Computed values

beta-GaN was studied in GFN1-xTB (tight binding), where its unit cell volume equals 103.3 Å³ and its number of formula units Z equals 4.
AuMg₄Sn (I422) was studied in DFT-HSE06, where its unit cell volume equals 266.1 Å³, its number of atoms in the cell equals 12 and its volume per atom equals 22.17 Å³.
Within MACE-MPA-0 (machine-learned potential), Al2In2Sb3N (Cmm2) (remark: doubtful: it relaxed to a cell whose proportions differ from the given one's by over 8%) is found to have a unit cell volume of 421.8 Å³ and a number of formula units Z of 2.
Within DFT-r2SCAN, PbSb2O6-type CaO₆Sb₂ is found to have a cell volume (Z = 1) of 120.4 Å³.
Within DFT-PBE, N₂TaV (P-6m2) is found to have a unit-cell volume (4 atoms) of 39.53 Å³ and a volume per atom of 9.882 Å³.
Within TPSS, face-centered cubic Pd is found to have a volume of the unit cell of 59.50 Å³, a number of atoms in the cell of 4 and a volume per atom of 14.88 Å³.
HgPb₃S₂Se₂ (R3m) was studied in DFT-r2SCAN, where its conventional cell volume (hexagonal axes, Z = 3) equals 637.9 Å³.
Within DFT-r2SCAN, Ni₂PdPtSi₂ (P2₁/m) is found to have a conventional cell volume (Z = 2) of 151.4 Å³.
CrMgO₃ (R-3) was studied in MACE-MPA-0 (machine-learned potential), where its volume of the unit cell (hexagonal axes, Z = 6) equals 306.7 Å³.
Cl₁₀K₄OW₂ (I4/mmm) was studied in r²SCAN+U+rVV10, where its unit cell volume equals 873.8 Å³ and its number of formula units Z equals 2.
Within PET-OMat-S (machine-learned potential), Ge₂V (P6₂22) is found to have a volume of the unit cell (9 atoms) of 133.8 Å³.
Al₃Zr₂ (P4/m) was studied in DFT-r2SCAN, where its unit cell volume equals 185.6 Å³, its number of formula units Z equals 2 and its volume per atom equals 18.56 Å³.
O₃₂PbTi₁₅ (P-4m2) was studied in r²SCANh, where its unit-cell volume equals 555.8 Å³ and its number of formula units Z equals 1.
Within DFT-PBEsol, L12 Ag₃Au is found to have a unit cell volume of 66.64 Å³ and a number of formula units Z of 1.
Within MACE-MPA-0 (machine-learned potential), Sc2Fe3Cu (P63/mmc) is found to have a conventional cell volume of 174.1 Å³ and a number of atoms in the cell of 12.
Within MS-B86bl, Pb3HgSe4 (P4/mmm) is found to have a unit cell volume of 225.9 Å³ and a number of formula units Z of 1.
Within DFT-PBEsol, scheelite-type CaO₄W is found to have a volume of the unit cell of 308.2 Å³ and a number of atoms in the cell of 24.
Within r²SCAN+D3(BJ), BaH₆MgSr (P3m1) is found to have a cell volume of 115.7 Å³ and a number of atoms in the cell of 9.
Within DFT-PBEsol, FePt2Ni (I4/mmm) is found to have a cell volume V (8 atoms) of 105.0 Å³ and a volume per atom of 13.12 Å³.
Ce3InC (Pm-3m) was studied in r²SCAN+rVV10, where its unit cell volume (5 atoms) equals 125.9 Å³.
3C-Ag was studied in DFT-r2SCAN, where its unit cell volume equals 69.20 Å³, its number of atoms in the cell equals 4 and its volume per atom equals 17.30 Å³.
CuGeNi₆ (P-6m2) was studied in MACE-MPA-0 (machine-learned potential), where its unit cell volume equals 89.94 Å³ and its number of atoms in the cell equals 8.
HfTiAg2 (P4mm) was studied in DFT-r2SCAN, where its cell volume V equals 72.38 Å³ and its number of atoms in the cell equals 4.
Within DFT-PBE, C₅W₆ (C2/m) is found to have a unit cell volume (Z = 2) of 242.6 Å³.
Within r²SCAN+rVV10, Ag₃Br₆Cs (P1) is found to have a unit cell volume (10 atoms) of 295.0 Å³.
BaCrF₆ (R-3) was studied in DFT-PBEsol, where its unit cell volume (hexagonal axes) equals 459.5 Å³, its number of formula units Z equals 3 and its volume per atom equals 19.15 Å³.
Within DFT-PBEsol, K₃Nb₂S₁₁ (C2/c) is found to have a cell volume V (Z = 8) of 3305 Å³.
Within DFT-PBEsol, BaZn (Pm-3m) is found to have a unit-cell volume of 63.56 Å³, a number of formula units Z of 1 and a volume per atom of 31.78 Å³.
Within DFT-r2SCAN, Ge-I is found to have a volume of the unit cell (8 atoms) of 182.8 Å³ and a volume per atom of 22.85 Å³.
Within r²SCAN+rVV10, Br₅NaPbRb₂ (Cmc2₁) is found to have a volume of the conventional unit cell (36 atoms) of 1238 Å³.
Fe₄PSb (P4mm) was studied in DFT-PBE, where its unit cell volume (6 atoms) equals 81.00 Å³.
BaK₂SnTe₄ (I-42m) was studied in DFT-r2SCAN, where its cell volume V equals 610.7 Å³ and its number of formula units Z equals 2.